r²SCAN+U predicts that monoclinic NiK<sub>2</sub>Cl<sub>2</sub>F<sub>2</sub> (C2/m, no. 12) has a hole effective mass along the b axis of 4.0 m0, a hole effective mass at 11° from [10−1] of 4.7 m0 and a hole effective mass at 25° from [101] of 10 m0.